Simulation summary

Formula; Symmetry; Theory; Result
Si; C2/m, no. 12; PET-OMat-S (machine-learned potential); "cell volume 339.8 Å³; number of atoms in the cell 16"
Cs3Sc2AlSb3H3; R3, no. 146; HISS+SOC; "cell volume (hexagonal axes, Z = 3) 1151 Å³; volume per atom 31.98 Å³"
AgMnTeO6; C2; PBE; "cell volume (18 atoms) 223.9 Å³; volume per atom 12.44 Å³"
CoRu2; Cmcm, no. 63; HSE06; cell volume (12 atoms) 146.6 Å³